Formula, Space group, System, Method, Remark, Result
CoNi2Cu, P4/mmm, on the lattice of CoPt2Cu, DFT (r2SCAN), without LO-TO splitting, highest zone-center phonon 191 cm-1
2H-copper aluminum dioxide, P6_3/mmc, -1.2% biaxial strain in the (11-20) plane, r2SCAN+D3(BJ)-ATM, -, "energy relative to the unstrained cell 4.664 meV/atom; mean in-plane stress, positive in tension -6.462 GPa"